First-principles data

According to hybrid DFT (HSE06), a Mg_Si-Be_Si pair in 4H-SiC [P6_3mc] has an association energy (Fermi energy at the valence band edge, positive = bound) of 0.45 eV, an association energy (Fermi energy at mid-gap, positive = bound) of -0.79 eV and an association energy (neutral defects, positive = bound) of 0.77 eV. At the r2SCAN+rVV10 and r2SCAN level, ottemannite Sn2S3 shows a Fröhlich coupling constant α for holes of 1.37, a binding energy E_pol of a hole polaron of 37 meV, an effective mass of the hole polaron of 0.98 mₑ and a mean longitudinal optical phonon energy of 27 meV.